DFT results

orthorhombic La3Sc4Ga4 in Immm, orthorhombic; r2SCAN meta-GGA; bulk modulus 58 GPa